Simulation summary

- monoclinic ordered Ba$_{0.2}$Ca$_{0.8}$Se (C2/m), hole-type charge carriers: HSE06 with spin–orbit coupling (S²σ/τ)_max at T = 300 K 5.9 ×10¹⁰ W/(m K² s), (S²σ/τ)_max at T = 600 K 15 ×10¹⁰ W/(m K² s), (S²σ/τ)_max at T = 900 K 25 ×10¹⁰ W/(m K² s)
- orthorhombic BiSbTe (Pnma), CB electrons: r2SCAN with spin–orbit coupling (remark: The undoped crystal's own electrons and holes change the coefficient by 10 μV/K or more up to 10²⁰ per cm³ at 300 K, up to 10²⁰ at 600 K and up to 10²⁰ at 900 K, and the second set's often at heavier doping and lower temperature too. Those values hang on the overlap, and on giving electrons and holes the same relaxation time. r2SCAN can close a real gap. HSE06 gives these bands no gap) (S²σ/τ)_max at T = 300 K 11 ×10¹⁰ W/(m K² s), (S²σ/τ)_max at T = 600 K 35 ×10¹⁰ W/(m K² s), (S²σ/τ)_max at T = 900 K 56 ×10¹⁰ W/(m K² s)
- monoclinic Al$_3$AsTe$_3$ (Cm), CB electrons: HSE06 with spin–orbit coupling maximum S²σ/τ at 300 K for abs(S) ≥ 100 μV/K 10 ×10¹⁰ W/(m K² s)
- CaAl2As2O7 (R32), holes: HSE06 with spin–orbit coupling (remark: The holes are so heavy that they may hop rather than move in bands, which the calculation assumes) (S²σ/τ)_max at T = 300 K 14 ×10¹⁰ W/(m K² s), (S²σ/τ)_max at T = 600 K 20 ×10¹⁰ W/(m K² s), (S²σ/τ)_max at T = 900 K 23 ×10¹⁰ W/(m K² s)
- GaAlSb2 (R3m), electrons: r2SCAN with spin–orbit coupling (remark: The undoped crystal's own electrons and holes change the coefficient by 10 μV/K or more up to 10¹⁸ per cm³ at 900 K, and the second set's often at heavier doping and lower temperature too. Those values hang on the gap, and on giving electrons and holes the same relaxation time. r2SCAN usually makes a gap too narrow. HSE06 gives these bands a gap of 0.81 eV) maximum S²σ/τ at 300 K for abs(S) ≥ 100 μV/K 1.0 ×10¹⁰ W/(m K² s), maximum S²σ/τ at 600 K for abs(S) ≥ 100 μV/K 27 ×10¹⁰ W/(m K² s)
- monoclinic MgB$_2$O$_4$ (C2/c), CB electrons: HSE06 with spin–orbit coupling (S²σ/τ)_max at T = 300 K 3.3 ×10¹⁰ W/(m K² s), (S²σ/τ)_max at T = 600 K 9.2 ×10¹⁰ W/(m K² s), (S²σ/τ)_max at T = 900 K 17 ×10¹⁰ W/(m K² s)
- LiAg3O2 (Ibam), electrons: r2SCAN with spin–orbit coupling (remark: The undoped crystal's own electrons and holes change the coefficient by 10 μV/K or more up to 10¹⁸ per cm³ at 900 K, and the second set's often at heavier doping and lower temperature too. Those values hang on the gap, and on giving electrons and holes the same relaxation time. r2SCAN usually makes a gap too narrow. HSE06 gives these bands a gap of 1.83 eV) (S²σ/τ)_max at T = 300 K 4.6 ×10¹⁰ W/(m K² s), (S²σ/τ)_max at T = 600 K 12 ×10¹⁰ W/(m K² s), (S²σ/τ)_max at T = 900 K 22 ×10¹⁰ W/(m K² s)
- CuAu-ordered In$_{0.5}$Al$_{0.5}$As (P$\bar{4}$m2), CB electrons: HSE06 with spin–orbit coupling maximum S²σ/τ at 300 K for abs(S) ≥ 100 μV/K 1.3 ×10¹⁰ W/(m K² s), maximum S²σ/τ at 600 K for abs(S) ≥ 100 μV/K 3.6 ×10¹⁰ W/(m K² s)
- monoclinic BaBOF$_3$ (P2$_1$/c), hole-type charge carriers: r2SCAN with spin–orbit coupling (remark: The holes are so heavy that they may hop rather than move in bands, which the calculation assumes) (S²σ/τ)_max at T = 300 K 6.5 ×10¹⁰ W/(m K² s), (S²σ/τ)_max at T = 600 K 9.9 ×10¹⁰ W/(m K² s), (S²σ/τ)_max at T = 900 K 11 ×10¹⁰ W/(m K² s)
- tetragonal BaSrOTe (P4/nmm), CB electrons: r2SCAN with spin–orbit coupling (S²σ/τ)_max at T = 300 K 3.3 ×10¹⁰ W/(m K² s), (S²σ/τ)_max at T = 600 K 9.0 ×10¹⁰ W/(m K² s), (S²σ/τ)_max at T = 900 K 15 ×10¹⁰ W/(m K² s)
- cubic UO$_3$ (Pm$\bar{3}$m), hole-type charge carriers: HSE06 with spin–orbit coupling (S²σ/τ)_max at T = 300 K 7.1 ×10¹⁰ W/(m K² s), (S²σ/τ)_max at T = 600 K 20 ×10¹⁰ W/(m K² s), (S²σ/τ)_max at T = 900 K 35 ×10¹⁰ W/(m K² s)
- monoclinic Al$_2$Se$_5$ (C2/m), hole-type charge carriers: r2SCAN with spin–orbit coupling (S²σ/τ)_max at T = 300 K 9.6 ×10¹⁰ W/(m K² s), (S²σ/τ)_max at T = 600 K 22 ×10¹⁰ W/(m K² s), (S²σ/τ)_max at T = 900 K 34 ×10¹⁰ W/(m K² s)
- orthorhombic ordered Cd$_{0.5}$Zn$_{0.5}$O (Pmn2$_1$), hole-type charge carriers: HSE06 with spin–orbit coupling (S²σ/τ)_max at T = 300 K 19 ×10¹⁰ W/(m K² s), (S²σ/τ)_max at T = 600 K 48 ×10¹⁰ W/(m K² s), (S²σ/τ)_max at T = 900 K 72 ×10¹⁰ W/(m K² s)
- monoclinic BeGeAsP (Cc), CB electrons: r2SCAN with spin–orbit coupling (remark: The undoped crystal's own electrons and holes change the coefficient by 10 μV/K or more up to 10¹⁸ per cm³ at 900 K, and the second set's often at heavier doping and lower temperature too. Those values hang on the gap, and on giving electrons and holes the same relaxation time. r2SCAN usually makes a gap too narrow. HSE06 gives these bands a gap of 1.33 eV) (S²σ/τ)_max at T = 300 K 5.2 ×10¹⁰ W/(m K² s), (S²σ/τ)_max at T = 600 K 24 ×10¹⁰ W/(m K² s), (S²σ/τ)_max at T = 900 K 57 ×10¹⁰ W/(m K² s)
- triclinic TlC$_3$H$_2$S (P$\bar{1}$), CB electrons: r2SCAN with spin–orbit coupling (S²σ/τ)_max at T = 300 K 10 ×10¹⁰ W/(m K² s), (S²σ/τ)_max at T = 600 K 25 ×10¹⁰ W/(m K² s), (S²σ/τ)_max at T = 900 K 35 ×10¹⁰ W/(m K² s)
- orthorhombic MgSiN$_2$ (Pna2$_1$), CB electrons: r2SCAN with spin–orbit coupling (S²σ/τ)_max at T = 300 K 2.5 ×10¹⁰ W/(m K² s), (S²σ/τ)_max at T = 600 K 6.8 ×10¹⁰ W/(m K² s), (S²σ/τ)_max at T = 900 K 12 ×10¹⁰ W/(m K² s)
- trigonal RhSeF (P3m1), CB electrons: HSE06 with spin–orbit coupling maximum S²σ/τ at 300 K for abs(S) ≥ 100 μV/K 5.6 ×10¹⁰ W/(m K² s)
- CaAl2O4 (P63), electrons: HSE06 with spin–orbit coupling (S²σ/τ)_max at T = 300 K 2.8 ×10¹⁰ W/(m K² s), (S²σ/τ)_max at T = 600 K 7.6 ×10¹⁰ W/(m K² s), (S²σ/τ)_max at T = 900 K 14 ×10¹⁰ W/(m K² s)
- rhombohedral BaSr$_2$(AsO$_4$)$_2$ (R$\bar{3}$m), CB electrons: r2SCAN with spin–orbit coupling (S²σ/τ)_max at T = 300 K 2.7 ×10¹⁰ W/(m K² s), (S²σ/τ)_max at T = 600 K 7.4 ×10¹⁰ W/(m K² s), (S²σ/τ)_max at T = 900 K 13 ×10¹⁰ W/(m K² s)
- PbZnF6 (R-3), electrons: r2SCAN with spin–orbit coupling (S²σ/τ)_max at T = 300 K 3.3 ×10¹⁰ W/(m K² s), (S²σ/τ)_max at T = 600 K 9.1 ×10¹⁰ W/(m K² s), (S²σ/τ)_max at T = 900 K 16 ×10¹⁰ W/(m K² s)
- tetragonal AgAlSnTe$_4$ (I$\bar{4}$), hole-type charge carriers: r2SCAN with spin–orbit coupling (remark: The undoped crystal's own electrons and holes change the coefficient by 10 μV/K or more up to 10¹⁹ per cm³ at 900 K, and the second set's often at heavier doping and lower temperature too. Those values hang on the gap, and on giving electrons and holes the same relaxation time. r2SCAN usually makes a gap too narrow. HSE06 gives these bands a gap of 0.96 eV) maximum S²σ/τ at 300 K for abs(S) ≥ 100 μV/K 2.7 ×10¹⁰ W/(m K² s), maximum S²σ/τ at 600 K for abs(S) ≥ 100 μV/K 22 ×10¹⁰ W/(m K² s)
- tetragonal SrHBr (P4/nmm), hole-type charge carriers: HSE06 with spin–orbit coupling maximum S²σ/τ at 300 K for abs(S) ≥ 100 μV/K 5.0 ×10¹⁰ W/(m K² s)
- monoclinic Ba$_2$Mg$_2$As$_2$O (C2/m), hole-type charge carriers: HSE06 with spin–orbit coupling (S²σ/τ)_max at T = 300 K 15 ×10¹⁰ W/(m K² s), (S²σ/τ)_max at T = 600 K 27 ×10¹⁰ W/(m K² s), (S²σ/τ)_max at T = 900 K 39 ×10¹⁰ W/(m K² s)
- YAuPb (F-43m), holes: r2SCAN with spin–orbit coupling (remark: The undoped crystal's own electrons and holes change the coefficient by 10 μV/K or more up to 10²⁰ per cm³ at 300 K, up to 10²⁰ at 600 K and up to 10²⁰ at 900 K, and the second set's often at heavier doping and lower temperature too. Those values, of which some even have their sign reversed, hang on the overlap, and on giving electrons and holes the same relaxation time. r2SCAN can close a real gap. HSE06 gives these bands no gap) (S²σ/τ)_max at T = 300 K 2.2 ×10¹⁰ W/(m K² s), (S²σ/τ)_max at T = 600 K 7.6 ×10¹⁰ W/(m K² s), (S²σ/τ)_max at T = 900 K 16 ×10¹⁰ W/(m K² s)
- orthorhombic Ca$_2$Sn, CB electrons: r2SCAN with spin–orbit coupling (remark: The undoped crystal's own electrons and holes change the coefficient by 10 μV/K or more up to 10¹⁹ per cm³ at 600 K and up to 10²⁰ at 900 K, and the second set's often at heavier doping and lower temperature too. Those values hang on the gap, and on giving electrons and holes the same relaxation time. r2SCAN usually makes a gap too narrow. HSE06 gives these bands a gap of 0.37 eV) maximum S²σ/τ at 300 K for abs(S) ≥ 100 μV/K 11 ×10¹⁰ W/(m K² s)
- Li2MgBr4 (Cmmm), electrons: r2SCAN with spin–orbit coupling (S²σ/τ)_max at T = 300 K 2.4 ×10¹⁰ W/(m K² s), (S²σ/τ)_max at T = 600 K 6.6 ×10¹⁰ W/(m K² s), (S²σ/τ)_max at T = 900 K 14 ×10¹⁰ W/(m K² s)
- monoclinic BaAgNbS$_4$ (P2$_1$/m), hole-type charge carriers: HSE06 with spin–orbit coupling (S²σ/τ)_max at T = 300 K 10 ×10¹⁰ W/(m K² s), (S²σ/τ)_max at T = 600 K 27 ×10¹⁰ W/(m K² s), (S²σ/τ)_max at T = 900 K 36 ×10¹⁰ W/(m K² s)
- Cs2PtH6 (Fm-3m), electrons: HSE06 with spin–orbit coupling (S²σ/τ)_max at T = 300 K 15 ×10¹⁰ W/(m K² s), (S²σ/τ)_max at T = 600 K 38 ×10¹⁰ W/(m K² s), (S²σ/τ)_max at T = 900 K 55 ×10¹⁰ W/(m K² s)
- orthorhombic CuPtPS$_2$ (Cmc2$_1$), hole-type charge carriers: r2SCAN with spin–orbit coupling (remark: The undoped crystal's own electrons and holes change the coefficient by 10 μV/K or more up to 10¹⁹ per cm³ at 300 K, up to 10¹⁹ at 600 K and up to 10²⁰ at 900 K, and the second set's often at heavier doping and lower temperature too. Those values, of which some even have their sign reversed, hang on the gap, and on giving electrons and holes the same relaxation time. r2SCAN usually makes a gap too narrow. HSE06 gives these bands a gap of 0.71 eV) (S²σ/τ)_max at T = 300 K 3.3 ×10¹⁰ W/(m K² s), (S²σ/τ)_max at T = 600 K 9.1 ×10¹⁰ W/(m K² s), (S²σ/τ)_max at T = 900 K 19 ×10¹⁰ W/(m K² s)
- triclinic In$_2$SiS$_3$ (P$\bar{1}$), hole-type charge carriers: HSE06 with spin–orbit coupling maximum S²σ/τ at 300 K for abs(S) ≥ 100 μV/K 10 ×10¹⁰ W/(m K² s)
- rhombohedral Sb$_2$TeS$_2$ (R$\bar{3}$m), CB electrons: r2SCAN with spin–orbit coupling (remark: The undoped crystal's own electrons and holes change the coefficient by 10 μV/K or more up to 10¹⁹ per cm³ at 900 K, and the second set's often at heavier doping and lower temperature too. Those values hang on the gap, and on giving electrons and holes the same relaxation time. r2SCAN usually makes a gap too narrow. HSE06 gives these bands a gap of 1.08 eV) maximum S²σ/τ at 600 K for abs(S) ≥ 100 μV/K 36 ×10¹⁰ W/(m K² s)
- tetragonal BaMg$_2$Pb$_2$ (P4/nmm), CB electrons: r2SCAN with spin–orbit coupling (remark: The undoped crystal's own electrons and holes change the coefficient by 10 μV/K or more up to 10²⁰ per cm³ at 300 K, up to 10²¹ at 600 K and up to 10²¹ at 900 K, and the second set's often at heavier doping and lower temperature too. Those values hang on the overlap, and on giving electrons and holes the same relaxation time. r2SCAN can close a real gap. HSE06 gives these bands no gap) (S²σ/τ)_max at T = 600 K 30 ×10¹⁰ W/(m K² s), (S²σ/τ)_max at T = 900 K 41 ×10¹⁰ W/(m K² s)